With DFT-r2SCAN, we obtain for Ba2AuIn3Ga4 (space group P-4m2) an interband ε2 (3 eV) of 15 and an interband ε2 (5 eV) of 5.1.
With DFT-r2SCAN, we obtain for Mg5ZrIr6 (space group Cmmm) an interband ε2 (3 eV) of 11 and an interband ε2 (5 eV) of 8.6.
With DFT-r2SCAN, we obtain for LaY2Al3 (space group P4/mmm) an interband ε2 (3 eV) of 15 and an interband ε2 (5 eV) of 4.0.
Calculations on La3NiRh2InSn2 (space group Amm2) with DFT-r2SCAN yield an interband ε2 (0.5 eV) of 40, an interband ε2 (0.75 eV) of 30, an interband ε2 (1 eV) of 25, an interband ε2 (1.25 eV) of 24, an interband ε2 (1.5 eV) of 28 and an interband ε2 (2 eV) of 21.